When Sr2OTe [P4/nmm, tetragonal] is calculated with diffusion Monte Carlo on cohesion (with LDA's fixed nodes, against r2SCAN), the DMC correction to the cohesive energy is -0.04 eV atom⁻¹.
We ran diffusion Monte Carlo on cohesion (with LDA's fixed nodes, against r2SCAN) on sodium yttrium bromide [P21/c, monoclinic] and found that its DMC correction to the cohesive energy is 0.11 eV atom⁻¹.